First-principles data

DFT (r2SCAN) predicts that a random mixed crystal of Zr0.625Ce0.375O2 (space group P4_2/nmc) has a mixing energy of 54.8 meV/atom, a regular-solution coefficient of the mixing energy of 0.702 eV per shared site, a crystal density of 6.47 g cm⁻³ and a (V − V_Vegard)/V_Vegard of -2.4 %.
DFT (r2SCAN) gives a random mixed crystal of MgSi0.125Ge0.875N2 (space group Pna2_1) a mixing energy of 2.7 meV/atom, a regular-solution coefficient of the mixing energy of 0.100 eV per shared site, a crystal density of 4.28 g cm⁻³ and a (V − V_Vegard)/V_Vegard of 0.0 %.
DFT (r2SCAN) gives a random mixed crystal of SrZr0.75Ru0.25O3 (space group Pnma) a mixing energy of 2.7 meV/atom, a regular-solution coefficient of the mixing energy of 0.073 eV per shared site, a total spin moment per atom of 0.10 μB per atom, a crystal density of 5.67 g cm⁻³ and a (V − V_Vegard)/V_Vegard of 0.0 %.
r2SCAN+rVV10 gives a random mixed crystal of (As0.7335Sb0.2665)2Te3 (space group R-3m) a mixing energy of 5.1 meV/atom, a regular-solution coefficient of the mixing energy of 0.065 eV per shared site, a crystal density of 6.18 g cm⁻³ and a (V − V_Vegard)/V_Vegard of 1.5 %.
DFT (r2SCAN) gives a random mixed crystal of Cu2Zn0.75Co0.25GeS4 (space group I-42m) a mixing energy of 0.1 meV/atom, a regular-solution coefficient of the mixing energy of 0.003 eV per shared site, a total spin moment per atom of 0.00 μB per atom, a crystal density of 4.42 g cm⁻³ and a (V − V_Vegard)/V_Vegard of -0.1 %.
DFT (r2SCAN) gives a random mixed crystal of TiC0.733N0.267 (space group Fm-3m) a mixing energy of -34.6 meV/atom, a regular-solution coefficient of the mixing energy of -0.354 eV per shared site, a crystal density of 5.04 g cm⁻³ and a (V − V_Vegard)/V_Vegard of -0.1 %.
r2SCAN+rVV10 gives a random mixed crystal of LaCo0.25Ru0.75Si (space group P4/nmm) a mixing energy of 5.4 meV/atom, a regular-solution coefficient of the mixing energy of 0.086 eV per shared site, a total spin moment per atom of 0.00 μB per atom, a crystal density of 6.86 g cm⁻³ and a (V − V_Vegard)/V_Vegard of -0.4 %.
DFT (r2SCAN) predicts that a random mixed crystal of (In0.25Lu0.75)2O3 (space group Ia-3) has a mixing energy of 18.4 meV/atom, a regular-solution coefficient of the mixing energy of 0.245 eV per shared site, a crystal density of 8.90 g cm⁻³ and a (V − V_Vegard)/V_Vegard of 0.2 %.